Simulation summary

r²SCAN+rVV10 and r²SCAN predicts that tetragonal BaCuPS4 (I-4) has a strongest Raman line of 407 cm-1, a strongest Raman line percent of area of 49, a strongest Raman line efficiency of 3100 ×10⁻⁹ per cm per sr, a total Raman efficiency of 6200 ×10⁻⁹ per cm per sr and a mean electronic permittivity of 5.27.

DFT-r2SCAN gives cubic silicon(IV) oxide (SiO2) (I-43m) a strongest Raman line of 193 cm-1, a strongest Raman line percent of area of 51, a strongest Raman line efficiency of 18 ×10⁻⁹ per cm per sr, a total Raman efficiency of 36 ×10⁻⁹ per cm per sr and a mean electronic permittivity of 1.88. When SiO2 (phase not stated) is measured, the electronic permittivity is 2.37.

DFT-r2SCAN predicts that tetragonal BaCaN4Ti2 (P4mm) has a strongest Raman line of 816 cm-1, a strongest Raman line percent of area of 21, a strongest Raman line efficiency of 1200 ×10⁻⁹ per cm per sr, a total Raman efficiency of 5900 ×10⁻⁹ per cm per sr and a mean electronic permittivity of 7.64.

DFT-r2SCAN predicts that BaTi2O5 (Pnma) has a strongest Raman line of 800 cm-1, a strongest Raman line percent of area of 18, a strongest Raman line efficiency of 500 ×10⁻⁹ per cm per sr, a total Raman efficiency of 2800 ×10⁻⁹ per cm per sr and a mean electronic permittivity of 4.37.